First-principles data

Formula & Symmetry & Method & Magnetic anisotropy energy [meV per magnetic atom] \\
\hline
orthorhombic manganese & No. 63 & r²SCAN+SOC & 0.080 \\